Task: estimate the r²SCAN+rVV10 result for PtAu (space group R-3m, No. 166).
Answer: magnetic moment 0.00 μB per formula unit

Task: estimate the HSE06+D3 result for SrCu2Se2 (space group Pnnm, No. 58).
Answer: magnetic moment 0.00 μB per formula unit

Task: estimate the r2SCAN result for AcRh2Si2 (space group I4/mmm, No. 139).
Answer: magnetic moment 0.00 μB per formula unit

Q: What does BEEF-vdW give for FePd2PtNi4 (space group Pm, No. 6) (remark: another spin order may be lower)?
A: The magnetic moment is 6.57 μB per formula unit.

Q: What does r²SCAN+rVV10 give for NiAlAsSe (space group P4/nmm)?
A: The magnetic moment is 0.00 μB per formula unit.

Task: estimate the r2SCAN result for CaCu2F6 (space group I4/mmm, No. 139).
Answer: magnetic moment 0.00 μB per formula unit

Q: What does rev-vdW-DF2 give for Ta2VSnSe8 (space group P3m1, No. 156) (remark: another spin order may be lower)?
A: The magnetic moment is 1.12 μB per formula unit.

Task: estimate the r²SCAN+rVV10 result for Hf8Co2MgAg (space group I4/mmm, No. 139) (remark: another spin order may be lower).
Answer: magnetic moment 1.76 μB per formula unit